{"formula": "triclinic AlGa2Ag6", "sg": "P-1", "xc": "DFT-r2SCAN", "shortest Ag–Al bond length [angstrom]": 2.74, "shortest Ag–Ga bond length [angstrom]": 2.77}
{"formula": "orthorhombic NiZr2As", "sg": "Amm2", "xc": "DFT-r2SCAN", "shortest Ni–As bond length [angstrom]": 2.41, "shortest Zr–Ni bond length [angstrom]": 2.73, "shortest Zr–As bond length [angstrom]": 2.75}
{"formula": "cubic GaSc", "sg": "Pm-3m", "xc": "DFT-r2SCAN", "shortest Sc–Ga bond length [angstrom]": 2.89}
{"formula": "TiNb5Rh6", "sg": "Immm", "xc": "DFT-r2SCAN", "shortest Ti–Rh bond length [angstrom]": 2.59, "shortest Nb–Rh bond length [angstrom]": 2.63, "Nb–Nb nearest-neighbor distance [angstrom]": 2.75}
{"formula": "tetragonal PuRb4O5", "sg": "I4/m", "xc": "DFT-r2SCAN", "shortest Pu–O bond length [angstrom]": 2.02, "shortest Rb–O bond length [angstrom]": 2.80}
{"formula": "tetragonal Ag3PtMg4", "sg": "P4/mmm", "xc": "DFT-r2SCAN", "shortest Mg–Ag bond length [angstrom]": 2.78, "shortest Mg–Pt bond length [angstrom]": 2.78}
{"formula": "orthorhombic Sn6NiSr2", "sg": "Amm2", "xc": "DFT-r2SCAN", "shortest Ni–Sn bond length [angstrom]": 2.54, "Sn–Sn nearest-neighbor distance [angstrom]": 2.85, "shortest Sr–Sn bond length [angstrom]": 3.37}
{"formula": "Cs5P2I2", "sg": "Cmce", "xc": "r2SCAN+rVV10", "P–P nearest-neighbor distance [angstrom]": 2.16, "shortest Cs–P bond length [angstrom]": 3.59, "shortest Cs–I bond length [angstrom]": 3.77}
{"formula": "monoclinic Pt5Rh2Fe5", "sg": "C2/m", "xc": "DFT-r2SCAN", "shortest Fe–Rh bond length [angstrom]": 2.58, "shortest Fe–Pt bond length [angstrom]": 2.60}
{"formula": "monoclinic CrAcO4Br", "sg": "C2/m", "xc": "DFT-r2SCAN", "shortest Cr–O bond length [angstrom]": 1.62, "shortest Ac–O bond length [angstrom]": 2.55, "shortest Ac–Br bond length [angstrom]": 3.09}
{"formula": "tetragonal ZrGaS", "sg": "P4/nmm", "xc": "DFT-r2SCAN", "Ga–Ga nearest-neighbor distance [angstrom]": 2.54, "shortest Zr–S bond length [angstrom]": 2.66}
{"formula": "Ti3Nb2C4", "sg": "C2/m", "xc": "DFT-r2SCAN", "shortest Ti–C bond length [angstrom]": 2.10, "shortest Nb–C bond length [angstrom]": 2.12}
{"formula": "rhombohedral NaKB2Cl8", "sg": "R-3", "xc": "r2SCAN+rVV10", "shortest B–Cl bond length [angstrom]": 1.85, "shortest Na–Cl bond length [angstrom]": 2.82, "shortest K–Cl bond length [angstrom]": 3.36}
{"formula": "orthorhombic V3C", "sg": "Pmmn", "xc": "DFT-r2SCAN", "shortest V–C bond length [angstrom]": 1.96}
{"formula": "monoclinic Mn3FeP4O16", "sg": "Cm", "xc": "r2SCAN+U", "shortest P–O bond length [angstrom]": 1.51, "shortest Mn–O bond length [angstrom]": 1.86, "shortest Fe–O bond length [angstrom]": 1.92}
{"formula": "orthorhombic Zn2Mg4La", "sg": "Cmmm", "xc": "DFT-r2SCAN", "Zn–Zn nearest-neighbor distance [angstrom]": 2.43, "shortest Mg–Zn bond length [angstrom]": 2.74, "shortest La–Zn bond length [angstrom]": 3.40}
{"formula": "hexagonal Ag3Mg6Sr2", "sg": "P-62m", "xc": "DFT-r2SCAN", "shortest Mg–Ag bond length [angstrom]": 2.75, "shortest Sr–Ag bond length [angstrom]": 3.50}
{"formula": "monoclinic Eu2P3O10", "sg": "Cm", "xc": "DFT-r2SCAN", "shortest P–O bond length [angstrom]": 1.49, "shortest Eu–O bond length [angstrom]": 2.46}
{"formula": "tetragonal Al2GaFeBa", "sg": "P4/mmm", "xc": "DFT-r2SCAN", "shortest Fe–Al bond length [angstrom]": 2.36, "shortest Fe–Ga bond length [angstrom]": 2.37, "shortest Ba–Ga bond length [angstrom]": 3.34}
{"formula": "Y3Ir2PdSn3", "sg": "P-62m", "xc": "DFT-r2SCAN", "shortest Pd–Sn bond length [angstrom]": 2.79, "shortest Ir–Sn bond length [angstrom]": 2.81, "shortest Y–Ir bond length [angstrom]": 3.00}
{"formula": "monoclinic Ti5O2", "sg": "C2/c", "xc": "DFT-r2SCAN", "shortest Ti–O bond length [angstrom]": 2.06}
{"formula": "monoclinic C4H7LiO6", "sg": "P21/c", "xc": "r2SCAN+rVV10", "shortest H–O bond length [angstrom]": 0.97, "shortest H–C bond length [angstrom]": 1.08, "shortest C–O bond length [angstrom]": 1.24, "shortest Li–O bond length [angstrom]": 1.92}
{"formula": "orthorhombic MnSr2BaSe4", "sg": "Cmcm", "xc": "r2SCAN+rVV10", "shortest Mn–Se bond length [angstrom]": 2.49, "shortest Sr–Se bond length [angstrom]": 3.01, "shortest Ba–Se bond length [angstrom]": 3.36}
{"formula": "orthorhombic Al3NbTi2", "sg": "Cmmm", "xc": "DFT-r2SCAN", "Al–Al nearest-neighbor distance [angstrom]": 2.79, "Ti–Ti nearest-neighbor distance [angstrom]": 2.81, "shortest Ti–Nb bond length [angstrom]": 2.82}